[r2SCAN+rVV10] Ge2TeSe6 [C2/m]: lowest optical phonon at the zone centre (negative if imaginary) = 48.31 cm⁻¹
[HSE06 + spin-orbit coupling] 2H-molybdenum diselenide, hole transport: Seebeck coefficient at 900 K (doping 1e+18 per cm³) = 654 μV/K, Seebeck coefficient at 900 K (doping 1e+19 per cm³) = 458 μV/K, Seebeck coefficient at 900 K (doping 1e+20 per cm³) = 269 μV/K, Seebeck coefficient at 900 K (doping 1e+21 per cm³) = 121 μV/K
[r2SCAN shifted to the HSE06 gap] Ba(OCN)I [Pnma]: onset of direct absorption at 1 per μm = 5.78 eV, calculated onset above band gap = 0.12 eV, onset of direct absorption at 10 per μm = 5.97 eV, direct absorption at 589 nm = 0.00 per μm, efficiency of an ideal solar cell 0.5 μm thick by direct absorption = 0.0 %
[DFT-PBEsol] GeSb2Te4 (GST124) [R-3m], (0001) biaxial strain, ε = +4.5% (remark: doubtful): energy relative to the unstrained cell = 14.91 meV/atom